DFT results

1. tetragonal SrHCl(001) on hexagonal MgMoN<sub>2</sub>(10-12): r2SCAN+rVV10 work of separation W<sub>sep</sub> 0.65 J/m2, shortest interfacial contact distance 2.44 Å, interface dipole potential -0.87 eV
2. Pt(111) deposited on baddeleyite-type ZrO<sub>2</sub>(−111): r2SCAN+rVV10 (remark: this method failed a lab check: a work of adhesion's change between two substrates) work of separation W<sub>sep</sub> 1.25 J/m2, work of adhesion (limited to the metal's work of cohesion) 1.25 J/m2, contact angle 114 degrees